First-principles data

Within r2SCAN, orthorhombic BaNi2Si2 [Cmcm] is found to have a width of the hyperbolic range of photon energy of 0.00 eV, a chroma C* of 5, a lightness L* of 73, a redness a* of 1, a yellowness b* of 5 and a least plasma energy over polarisations of 2.92 eV. cubic TbTl [Pm-3m] was studied in phonons alone in PBEsol, at 300 K, where its mean free path of electrons at 300 K equals 7.5 nm. cubic ordered Sn0.75Si0.25 [F-43m] was studied in r2SCAN, quasi-harmonic to first order, where its mean linear thermal expansion at 300 K by r2SCAN equals 5.9 10⁻⁶/K, its mean linear thermal expansion from 300 to 1000 K by r2SCAN equals 6.5 10⁻⁶/K, its mean Grüneisen parameter at 300 K by r2SCAN equals 0.71 and its thermal pressure coefficient at 300 K by r2SCAN equals 0.88 MPa/K. Within r2SCAN+rVV10, ZrVCrTl [F-43m] is found to have a largest atomic moment of 3.55 μB, a magnetisation of 0.00 T and a lead of parallel spins over the best other order of -667 meV per magnetic atom.